Simulation summary

We ran GGA-PBE on half-Heusler MgCuBi and found that its ρ is 7.39 g/cc, its energy relative to the most stable decomposition products is 8 meV/atom, its cohesion energy is 2.64 eV per atom and its electronic density of states at the Fermi level N(E<sub>F</sub>) is 0.20 per eV per atom.
We ran r²SCAN on LiBO<sub>2</sub> in Pca2<sub>1</sub> and found that its ρ is 2.89 g/cc, its energy relative to the most stable decomposition products is -25 meV/atom and its cohesion energy is 5.92 eV per atom. Measurements on LiBO2 (P21/c) find a density of 2.18 g/cm³.
When Ti<sub>3</sub>PdPt<sub>2</sub>Sn<sub>3</sub> in P3m1 is calculated with r²SCAN, the ρ is 9.34 g/cc, the energy relative to the most stable decomposition products is 0 meV/atom and the cohesion energy is 5.20 eV per atom.
When CuCrSe2 in R3m is calculated with r²SCAN, the modulus of rigidity (G) is 37 GPa and the elastic modulus (E) is 96 GPa.
When rutile TiO<sub>2</sub> in P4<sub>2</sub>/mnm is calculated with r²SCAN+rVV10, the enthalpy of formation is -3.38 eV per atom. Experiment gives TiO2 (P42/mnm) a formation enthalpy of -944 kJ/mol (rutile, 298 K).
When Y6PtI10 in P-1 is calculated with r²SCAN+rVV10, the ρ is 5.29 g/cc, the energy relative to the most stable decomposition products is -12 meV/atom and the cohesion energy is 4.26 eV per atom.
We ran GFN1-xTB (tight binding) on NbW<sub>3</sub>Se<sub>8</sub> in P-6m2 and found that its B<sub>0</sub> is 54 GPa.
We ran r²SCAN on EuTiN<sub>2</sub> in R-3m and found that its enthalpy of formation is -1.54 eV per atom.
We ran GGA-PBEsol on LaAc2Bi3Te2 in I4/mmm (wavelength: 633, thickness: 10) and found that its CIELAB chroma C*<sub>ab</sub> is 5, its planar-surface α<sub>s</sub> is 53 %, its daylight transmission through a film of thickness 10 nm is 32 % and its spectral width of the hyperbolic region is 0.87 eV.
When YIrP in P-6m2 (no spin) is calculated with r²SCAN, the enthalpy of formation is -1.29 eV per atom.
We ran r²SCAN on CaPt3Ge2 in Imma and found that its ρ is 11.77 g/cc, its cohesion energy is 5.18 eV per atom and its electronic density of states at the Fermi level N(E<sub>F</sub>) is 0.32 per eV per atom.
When NaLaHf2O6 in Fm-3m is calculated with GW (G₀W₀@PBE) (remark: doubtful: the step to a band edge, which was taken from another method's bands, may not hold here), the calculated lowest direct bandgap is 4.321 eV.
We ran GGA-PBEsol on the (100) ZrCuSiAs surface in P4/nmm (5.5 Å film) and found that its γ<sub>surf</sub> is 1.91 J m-2.
When ordered Rb<sub>0.5</sub>Li<sub>0.5</sub>Cl in Cmcm is calculated with r²SCAN+rVV10, the ρ is 2.60 g/cc, the energy relative to the most stable decomposition products is -4 meV/atom and the cohesion energy is 3.48 eV per atom.
We ran r²SCAN on LaLuSc<sub>2</sub>O<sub>6</sub> in Pmc2<sub>1</sub> and found that its magnetization M is 0.00 μ_B/atom.
We ran revPBE on TiGeSi<sub>4</sub>N<sub>8</sub> in F-43m and found that its calculated lowest direct bandgap is 3.231 eV.
We ran r²SCAN+rVV10 on Mn<sub>2</sub>TeO<sub>6</sub> in P-31c and found that its ρ is 5.63 g/cc, its energy relative to the most stable decomposition products is 52 meV/atom and its cohesion energy is 4.65 eV per atom. In experiments on Mn2TeO6 (trirutile, P42/mnm), the density is 5.72 g/cm³ (powder, X-ray density).
When K<sub>3</sub>Sn<sub>3</sub>BiAs<sub>2</sub> in Cmc2<sub>1</sub> is calculated with HSE06 with spin-orbit coupling, the bandgap calculated using HSE06 with SOC is 0.29 eV, the VBM spin splitting (HSE06) is 191 meV, the HSE06 Rashba coefficient α<sub>R</sub> at the VBM is 3.21 eV Å, the HSE06 share of the spin texture along one axis near the VBM is 100 %, the HSE06-calculated overall uniaxial share of spin polarisation at the valence band edge is 100 % and the CBM spin splitting (HSE06) is 65 meV.
When Ba<sub>3</sub>La<sub>9</sub>AsSe<sub>15</sub> in R3 is calculated with r²SCAN+rVV10, the enthalpy of formation is -2.35 eV per atom.
When TiMn<sub>2</sub>Pt<sub>3</sub>Sb<sub>3</sub> in Imm2 is calculated with r²SCAN+rVV10, the magnetization M is 1.00 μ_B/atom.
We ran GGA-PBE on L12 TiPd3 in Pm-3m (on the lattice of TiZn3) and found that its frequency of the lowest Γ-point optical mode (negative values denote imaginary frequencies) is 133.3 cm-1.
When InCuS2 in P3m1 is calculated with GGA-PBEsol, the polycrystalline shear modulus in the Voigt-Reuss-Hill approximation is 17.28 GPa, the modulus of elasticity (Hill average) is 48.55 GPa, the elastic tensor component C<sub>11</sub> is 113.0 GPa, the elastic tensor component C<sub>12</sub> is 74.70 GPa and the elastic tensor component C<sub>13</sub> is 63.04 GPa.
When Li<sub>5</sub>Cu<sub>2</sub>C<sub>12</sub> in P-3m1 is calculated with GGA-PBE, the magnetization M is 0.00 μ_B/atom.
We ran r²SCAN on GdSb2O4I in P4/mmm and found that its B<sub>0</sub> is 76 GPa.